First-principles data

hcp yttrium (P6₃/mmc, No. 194) | DFT (PBEsol) | unit cell volume (2 atoms): 62.66 Å³ | volume per atom: 31.33 Å³
tetragonal SrPbNb₂O₆ (P4/mmm, No. 123) | PET-MAD-S 1.6 (machine-learned potential) | cell volume: 132.5 Å³ | number of formula units Z: 1
Sc2Al (P63/mmc) | r2SCAN meta-GGA | volume of the unit cell: 127.7 Å³ | number of formula units Z: 2 | volume per atom: 21.29 Å³
triclinic SnMoO₄F₂ (P-1, No. 2) | HSEsol | unit-cell volume: 225.8 Å³ | number of formula units Z: 2